| Compound | Space group | Functional | d ln M/d ln V | Bulk modulus under hydrostatic loading [GPa] |
|---|---|---|---|---|
| AgNiBa6 | No. 163 | r²SCAN | 0.44 | 11.7 |
| Pd4Mn | No. 87 | r²SCAN | 0.27 | 165 |